Calculations on Na$_{3}$SnBi$_{2}$ (P4/mmm, #123) with r²SCAN+rVV10 yield a width of the transparency window above the lowest plasmon of 0.13 eV, an energy width of the hyperbolic regime of 1.39 eV, a chroma C* of 3, a lightness index L* of 87, an a* (+ red, − green) of 0.00 and a color coordinate b* of -3. With DFT (r2SCAN), we obtain for Cs$_{2}$CuCrS$_{4}$ (Fddd, #70) a width of the transparency window above the lowest plasmon of 0.28 eV, an energy width of the hyperbolic regime of 0.29 eV, a chroma C* of 11, a lightness index L* of 54, an a* (+ red, − green) of -6 and a color coordinate b* of 9. Calculations on HfN (P63/mmc) with DFT (r2SCAN) yield a width of the transparency window above the lowest plasmon of 0.00 eV, an energy width of the hyperbolic regime of 0.00 eV, a chroma C* of 9, a lightness index L* of 85, an a* (+ red, − green) of 0.00 and a color coordinate b* of 8.